Formula & Symmetry & Theory & Remark & Result \\
\hline
Ta2W3Mo2 & R-3m & r²SCAN & - & cell volume V (hexagonal axes) 342.3 Å³; number of formula units Z 3; volume per atom 16.30 Å³ \\
Ti4VS8 & C2/m & r²SCAN & - & cell volume V (26 atoms) 472.7 Å³ \\
cotunnite-type magnesium dihydride & - & r²SCAN & - & cell volume V 97.80 Å³; number of atoms in the cell 12 \\
Ta3S2 & Aem2 & PBE & - & cell volume V 739.2 Å³; number of formula units Z 8 \\
AgZrZn2 & P4/mmm & SOGGA & - & cell volume V (4 atoms) 65.19 Å³; volume per atom 16.30 Å³ \\
Ca2MgPd6 & Fm-3m & r²SCAN & - & cell volume V (Z = 4) 667.1 Å³ \\
Mn2GeSe4 & Cmmm & r2SCAN+rVV10 & not the ground state & cell volume V (Z = 2) 299.1 Å³; volume per atom 21.37 Å³ \\
CsTiICl2 & P4/mmm & PBEsol & - & cell volume V 146.2 Å³; number of formula units Z 1 \\
La3ZnSn2 & Pnma & r2SCAN+rVV10 & - & cell volume V 731.3 Å³; number of atoms in the cell 24; volume per atom 30.47 Å³ \\
HfMoB4 & P6/mmm & PBEsol & - & cell volume V 54.88 Å³; number of atoms in the cell 6 \\
Mg(OH)2 & Pmn21 & PBE & - & cell volume V (10 atoms) 80.20 Å³ \\
Ga2Al3NAs4 & I-4m2 & PET-OMat-S (machine-learned potential) & - & cell volume V 403.8 Å³; number of formula units Z 2 \\
MgTiPt6 & P4/mmm & r²SCAN & - & cell volume V 120.5 Å³; number of atoms in the cell 8; volume per atom 15.06 Å³ \\
Cd7SSe6 & Imm2 & MACE-MPA-0 (machine-learned potential) & - & cell volume V 830.7 Å³; number of formula units Z 2; volume per atom 29.67 Å³ \\
WNiRu & Pmn21 & r²SCAN & - & cell volume V (Z = 4) 159.1 Å³ \\
L21 MnFe2Ga & Fm-3m & r²SCAN & not the ground state & cell volume V 198.5 Å³; number of formula units Z 4 \\
TiS3 (titanium trisulphide) & P21/m & r2SCAN+D3(BJ) & - & cell volume V 147.0 Å³; number of formula units Z 2; volume per atom 18.38 Å³ \\
ZrGeTe4 & Cmc21 & LDA & - & cell volume V (24 atoms) 665.0 Å³ \\
InN (indium mononitride) & F-43m & PBEsol & - & cell volume V (8 atoms) 124.2 Å³ \\
Lu5ScBi3Te3 & Cm & r²SCAN & - & cell volume V (Z = 2) 678.1 Å³ \\
sulvanite-type copper tantalum sulfide & - & r2SCAN+rVV10 & - & cell volume V (8 atoms) 161.7 Å³ \\
SnCd2STe2 & P-3m1 & PET-OMat-S (machine-learned potential) & - & cell volume V 163.4 Å³; number of formula units Z 1 \\
Mg4Zr & I4/mmm & r²SCAN & - & cell volume V (Z = 2) 222.9 Å³; volume per atom 22.29 Å³ \\
W3FeS4 & P-1 & PBEsol & - & cell volume V 257.4 Å³; number of atoms in the cell 16; volume per atom 16.09 Å³ \\
KFeBO4 & P21/c & r2SCAN+U & - & cell volume V (28 atoms) 430.6 Å³; volume per atom 15.38 Å³ \\
Sc2GaAlN4 & P4/mmm & r²SCAN & - & cell volume V 82.60 Å³; number of atoms in the cell 8; volume per atom 10.33 Å³ \\
NaV2O4 & C2/c & B3LYP & - & cell volume V 339.1 Å³; number of formula units Z 4 \\
In2NSb & P3m1 & LDA & - & cell volume V 91.47 Å³; number of formula units Z 1 \\
Si6CSn2Ge3 & C2 & r²SCAN & - & cell volume V 495.7 Å³; number of formula units Z 2 \\
NaV2O6H & C2/c & r²SCAN & - & cell volume V 560.8 Å³; number of atoms in the cell 40 \\
Be4Te3Se & Amm2 & PBEsol & - & cell volume V (16 atoms) 347.3 Å³ \\
W4Fe2Ge & I4/mmm & r²SCAN & - & cell volume V 204.5 Å³; number of atoms in the cell 14 \\